[MACE-MPA-0 (machine-learned potential)] Ag4AsF (R-3m, no. 166): unit cell volume (hexagonal axes) = 318.8 Å³, number of formula units Z = 3
[r²SCAN] Sc3MgO (Pm-3m): unit cell volume = 89.85 Å³, number of formula units Z = 1
[r²SCAN] LuN8Ti7 (Fm-3m, no. 225): volume of the unit cell (Z = 4) = 633.6 Å³, volume per atom = 9.900 Å³
[PBE] Ir2NiCoAl8 (C222): volume of the unit cell = 368.2 Å³, number of formula units Z = 2